* MgMoTeO6 [P21212], N on O's site, site 4c at 0.23 0.17 0.21: r2SCAN+rVV10 with HSE06 band edges (remark: further charges may be stable) number of unpaired electrons per defect of charge +3 2, number of unpaired electrons per defect of charge +1 0.00, number of unpaired electrons per defect of charge 0 1, number of unpaired electrons per defect of charge -1 0.00
* Sr2PdAg intermetallic [P4/mmm, tetragonal], (110) face, 7.9 Å thick film: r2SCAN (remark: doubtful) DOS within ~0.2 eV of E_F 0.482 states/eV per atom
* Ca2Pt5Ga4 intermetallic [Fmmm, orthorhombic]: r2SCAN Ca 3d projected DOS at the Fermi level (states/eV per Ca atom) 0.21, Pt 5d projected DOS at the Fermi level (states/eV per Pt atom) 0.17, Ga 4s projected DOS at the Fermi level (states/eV per Ga atom) 0.055, Ga 4p projected DOS at the Fermi level (states/eV per Ga atom) 0.29
* CaGeO3 perovskite [Pnma], V substituting for Ge, 1 in 8: r2SCAN cell spin magnetic moment 1 μ_B, largest local spin magnetic moment μ_spin 0.835 μ_B
* R-3c CaCO3 (10-14)/Cmce KO (111) interface: r2SCAN+rVV10 work of separation W_sep 0.537 J/m^2, minimum distance across the interface d_min 2.33 angstrom, interface dipole Δ 1.79 eV
* Zn4S3Te [R3m], neutral S vacancy (site 1 of 3), 32-atom cell: r2SCAN theoretical gap between the highest occupied and lowest unoccupied levels 0.188 eV
* Au2 F8 Sb1 [C2/m, monoclinic]: r2SCAN+rVV10 5d orbital population per Au atom (occupied states) 9.3, barycentre of the filled part of the Au 5d band referenced to the Fermi energy -2.91 eV, 5s orbital population per Sb atom (occupied states) 0.6, barycentre of the filled part of the Sb 5s band referenced to the Fermi energy -10.05 eV, 5p orbital population per Sb atom (occupied states) 0.8, barycentre of the filled part of the Sb 5p band referenced to the Fermi energy -6.65 eV
* CaCu2Zn intermetallic [P63/mmc, hexagonal]: r2SCAN theoretical energy band gap 0.00 eV
* Ca2HfNbN4 (calcium hafnium niobium nitride) [P2/m, monoclinic]: r2SCAN unscreened free-electron (Drude) plasma energy 4.08 eV, lowest principal unscreened plasma frequency 3.65 eV, lowest volume plasmon energy E_p 1.60 eV, energy width of the transparent range above the plasmon 0.77 eV, solar absorptance at zero transmittance 63 %, luminous transmittance of a 10 nm thick film 80 %
* monolayer GaTe on TiC(100): r2SCAN+rVV10 with HSE06 band edges (remark: this method failed a lab check: a barrier's change between two contacts, against spectra) electron barrier height 0.926 eV, hole barrier height 1.197 eV
* Ga1 In3 S1 Se2 Te1 [Cm, monoclinic]: rVV10 formation energy -0.44 eV atom⁻¹
* Ca2BiF [P4/nmm], (001) surface: r2SCAN+rVV10 surface ionisation energy 3.29 eV
* Rb2GaNpCl6 (rubidium gallium neptunium chloride) [P-1, triclinic]: r2SCAN+rVV10 convex hull distance ΔE_hull 116 meV atom⁻¹, cohesive energy per atom 3.80 eV atom⁻¹, calculated density 3.55 g/cm³, formation energy per atom including spin-orbit coupling -2.031 eV atom⁻¹
* V5FeRu2 intermetallic [Cmmm, orthorhombic]: r2SCAN volume 12.8 Å^3/atom
* HfZrO4 (hafnium zirconium oxide) [Cmmm, orthorhombic], neutral vacant zirconium site (VZr), zirconium-rich environment: r2SCAN formation energy 16.68 eV
* Al2 B2 Ga1 P5 [R3m, rhombohedral]: PBEsol (remark: doubtful) average high-frequency dielectric constant 9.843, isotropic average of the lattice thermal conductivity tensor at room temperature 24.06 W/(m K), phonon thermal conductivity perpendicular to the c-axis at room temperature 28.76 W/(m K), κ_L along the c axis at room temperature 14.67 W/(m K), directionally averaged lattice thermal conductivity at room temperature without isotope scattering 24.59 W/(m K), n_∞ (orientational average) 3.137
* Au2 Ge1 Sb1 [R-3m, rhombohedral]: r2SCAN 5s orbital population per Sb atom (occupied states) 1.9, barycentre of the filled part of the Sb 5s band referenced to the Fermi energy -9.21 eV, 5p orbital population per Sb atom (occupied states) 3.3, barycentre of the filled part of the Sb 5p band referenced to the Fermi energy -3.54 eV
* FeCo3Ni3 intermetallic [R3m, rhombohedral]: MACE-MPA-0 (machine-learned potential) volume 11.1 Å^3/atom
* Li3SmSb2 (lithium samarium antimonide) [P-3m1, trigonal]: r2SCAN B/G 1.28, longitudinal elastic wave velocity (v_l) 4.23 km s⁻¹, transverse elastic wave velocity v_t 2.62 km s⁻¹, mean acoustic wave velocity 2.89 km s⁻¹, Debye temperature (Θ_D) 307 K, amorphous limit of the lattice thermal conductivity 0.67 W/(m K)
* Ba2MgZn [P4/mmm]: r2SCAN Ba–Mg nearest-neighbor distance 3.66 angstrom, Ba–Zn nearest-neighbor distance 3.66 angstrom
* Ba2SrGaO (barium strontium gallium oxide) [P4/mmm, tetragonal]: r2SCAN+rVV10 volume 29.9 Å^3/atom
* Br1 Mn1 O3 Sr2 [P4/nmm, tetragonal]: r2SCAN+U+rVV10 magnitude of the Br quadrupole coupling constant 15.2 MHz, Br NQR frequency ν_NQR (highest line) 7.62 MHz
* Sc3In5 intermetallic [Cmmm, orthorhombic], (010) face: r2SCAN γ_surf 1.00 J/m^2
* Ag1 S2 Sb1 [Pnma, orthorhombic], phosphorus dopant on an antimony site (PSb), sublattice concentration 1/8: LDA (remark: doubtful: it includes the strain energy of another functional's geometry) energy of substitution 0.42 eV